FeWO₄ (space group P1̄, triclinic) / r2SCAN+U / unit cell volume (12 atoms): 135.4 Å³
Cu₄In₂Al₂S₆TeSe (space group P1, triclinic) / PET-OMat-S (machine-learned potential) / cell volume: 345.5 Å³ / number of formula units Z: 1 / volume per atom: 21.59 Å³
Ga₂Al₂N₃P (space group P3m1, trigonal) / DFT (PBEsol) / volume of the unit cell: 102.6 Å³ / number of formula units Z: 1
TiPt₂S₆ (space group C2/m, monoclinic) / r2SCAN+D3(BJ) / conventional cell volume (18 atoms): 353.3 Å³
Ta2WSeS5 (space group Cm) / r2SCAN+D4 / unit cell volume (18 atoms): 353.3 Å³ / volume per atom: 19.63 Å³
SiGe₂N₄ (space group I4̄2d, tetragonal) / BLYP / volume of the conventional unit cell (28 atoms): 321.9 Å³
L10 FePd / DFT (PBE) / unit cell volume: 27.66 Å³ / number of atoms in the cell: 2 / volume per atom: 13.83 Å³
Ru₃Si (space group Fm3̄m, cubic) / DFT (PBE) / unit cell volume (Z = 4): 218.4 Å³
Ti₂Mo₂CN (space group I4̄m2, tetragonal) / r2SCAN meta-GGA / unit cell volume: 151.8 Å³ / number of atoms in the cell: 12
ordered Nb₀.₂₅Ta₀.₇₅Ge (space group Pmmm, orthorhombic) / DFT (PBE) / volume of the conventional unit cell: 136.1 Å³ / number of atoms in the cell: 8
YScCu₂Ga₂ (space group P3̄m1, trigonal) / DFT (PBEsol) / unit cell volume: 104.0 Å³ / number of atoms in the cell: 6
Pb₂NbO₄ (space group I4/mmm, tetragonal) / LAK / cell volume V: 220.4 Å³ / number of formula units Z: 2
Rb2RhCo2S4 (space group Fmmm) / r2SCAN meta-GGA / conventional cell volume: 817.5 Å³ / number of atoms in the cell: 36
zinc-blende SiGe / PET-MAD-S 1.6 (machine-learned potential) / cell volume V: 171.3 Å³ / number of formula units Z: 4
CuAlSSe (space group I2₁2₁2₁, orthorhombic) / SG4 / conventional cell volume (16 atoms): 312.2 Å³
CoB (space group Pnma, orthorhombic) / DFT-LDA / unit cell volume (8 atoms): 58.69 Å³